LiFe2Br8 (P-1) / r²SCAN+U+rVV10 / largest spin magnetic moment in an atom-centered sphere: 3.83 μB
ScHfZrRh (P4mm) / r2SCAN meta-GGA / worst-axis ρ0λ: 17.6 ×10⁻¹⁶ Ω m² / spin polarization P of the electric current: 16 %
ordered InAs0.75P0.25 (P-43m) / r²SCAN+SOC (remark: The undoped crystal's own electrons and holes change the coefficient by 10 μV/K or more up to 10¹⁸ per cm³ at 600 K and up to 10¹⁹ at 900 K, and the second set's often at heavier doping and lower temperature too. Those values, of which some even have their sign reversed, hang on the gap, and on giving electrons and holes the same relaxation time. r2SCAN usually makes a gap too narrow. HSE06 gives these bands a gap of 0.57 eV) / Seebeck coefficient α at 300 K without doping: -390 uV/K / Seebeck coefficient α at 600 K without doping: -190 uV/K / Seebeck coefficient α at 900 K without doping: -127 uV/K
Co5Cu (P2/m), ε_biax = +3% in the (010) plane, all other strains zero / TPSS / DOS near EF (about ±0.2 eV): 1.007 states/eV per atom / spin polarization around the Fermi energy: -69.55 % / largest local spin magnetic moment μ_spin: 1.723 μB
CuAg4Au4 (I4/mmm) / r2SCAN meta-GGA / Vzz(Cu): 1.04 ×10²¹ V/m² / quadrupole asymmetry parameter for copper: 0.00 / Cu NQCC (absolute value): 5.51 MHz / Cu NQR frequency ν_NQR (highest line): 2.75 MHz / Vzz(Ag): 2.05 ×10²¹ V/m² / quadrupole asymmetry parameter for silver: 0.51
TcGe (Pnma) / r2SCAN meta-GGA / ΔHf: -0.09 eV/atom
Mg2Co3Cu (R-3m) / r2SCAN meta-GGA / width of the photon-energy range with hyperbolic dispersion: 0.00 eV / mean interband ε″ (800–2500 nm): 29
TiO2 (112) [I4_1/amd] with a cubic ZrIr3 (100) overlayer / r²SCAN+rVV10 (remark: this method failed a lab check: work of separation) / separation work: 2.16 J/m2
CaHfIrO6 (P-31c) / HSE06 hybrid DFT / optical permittivity ε_opt: 5.13 / index of refraction: 2.27 / optical anisotropy Δn: 0.462 / R (below Eg): 0.150 / clamped-ion polarisability: 16.6 Å³ per formula unit
Sc5Pt4Si6 (Immm) / r2SCAN meta-GGA / compression modulus: 146 GPa
YGaAl (P63/mmc), (10-13) surface / r2SCAN meta-GGA (remark: perhaps lowered by a distortion) / surface energy γ: 1.30 J/m2
ordered Sc3GeTe0.5S1.5 (C2/m) / r2SCAN meta-GGA / D(EF): 0.30 per eV per atom